First-principles data

* MgNiSi in P4/nmm: r²SCAN field gradient Vzz (Mg) -0.92 ×10²¹ V/m², field gradient's asymmetry (Mg) 0.00, quadrupole coupling size (Mg) 4.42 MHz, highest NQR line (Mg) 1.33 MHz, field gradient Vzz (Ni) 0.45 ×10²¹ V/m², field gradient's asymmetry (Ni) 0.00
* Mg4Ag2ZnGa2 in P-1: r²SCAN field gradient Vzz (Ag) -4.73 ×10²¹ V/m², field gradient's asymmetry (Ag) 0.95, field gradient Vzz (Zn) -6.06 ×10²¹ V/m², field gradient's asymmetry (Zn) 0.80, quadrupole coupling size (Zn) 17.9 MHz, highest NQR line (Zn) 4.89 MHz
* Mn-Pd-Ga compound Mn₂Pd₃Ga in Cmmm: r²SCAN field gradient Vzz (Ga) -2.36 ×10²¹ V/m², field gradient's asymmetry (Ga) 0.46, quadrupole coupling size (Ga) 9.75 MHz, highest NQR line (Ga) 5.04 MHz
* La3 S1 Te2 in C2/m: r²SCAN+rVV10 field gradient Vzz (S) 0.14 ×10²¹ V/m², field gradient's asymmetry (S) 0.62, quadrupole coupling size (S) 0.231 MHz, highest NQR line (S) 0.123 MHz
* Sr-Ca-Zn compound SrCa₂Zn₄ in Immm: r²SCAN field gradient Vzz (Sr) -1.45 ×10²¹ V/m², field gradient's asymmetry (Sr) 0.93, quadrupole coupling size (Sr) 10.7 MHz, highest NQR line (Sr) 1.65 MHz, field gradient Vzz (Ca) -0.39 ×10²¹ V/m², field gradient's asymmetry (Ca) 0.67
* CaY2MgO in P4/mmm: r²SCAN field gradient Vzz (Mg) -0.24 ×10²¹ V/m², field gradient's asymmetry (Mg) 0.00, quadrupole coupling size (Mg) 1.17 MHz, highest NQR line (Mg) 0.352 MHz, field gradient Vzz (O) -0.21 ×10²¹ V/m², field gradient's asymmetry (O) 0.00
* Ca2NbMoO6 in C2/m: r²SCAN+U field gradient Vzz (Ca) -2.80 ×10²¹ V/m², field gradient's asymmetry (Ca) 0.50, quadrupole coupling size (Ca) 2.76 MHz, highest NQR line (Ca) 0.576 MHz, field gradient Vzz (Nb) -1.40 ×10²¹ V/m², field gradient's asymmetry (Nb) 0.29
* Li2CuCl4 in C2/m: r²SCAN+U field gradient Vzz (Li) 0.059 ×10²¹ V/m², field gradient's asymmetry (Li) 0.79, quadrupole coupling size (Li) 0.057 MHz, highest NQR line (Li) 0.031 MHz, field gradient Vzz (Cu) -15.6 ×10²¹ V/m², field gradient's asymmetry (Cu) 0.09